{"formula": "Ag3NaS4Ti", "sg": "P-43m, No. 215", "xc": "r2SCAN shifted to the HSE06 gap", "optical absorption coefficient for vertical transitions at a wavelength of 589 nm [per μm]": 0.00, "theoretical maximum power conversion efficiency of a 0.5 μm thick solar cell from direct absorption [%]": 4.6}
{"formula": "Fe3MnS4", "sg": "P-43m, No. 215", "xc": "r2SCAN shifted to the HSE06 gap", "optical absorption coefficient for vertical transitions at a wavelength of 589 nm [per μm]": 0.00, "theoretical maximum power conversion efficiency of a 0.5 μm thick solar cell from direct absorption [%]": 9.0}
{"formula": "AgBa2O6Ta", "sg": "Fm-3m, No. 225", "xc": "r2SCAN shifted to the HSE06 gap", "optical absorption coefficient for vertical transitions at a wavelength of 589 nm [per μm]": 120, "theoretical maximum power conversion efficiency of a 0.5 μm thick solar cell from direct absorption [%]": 26.1}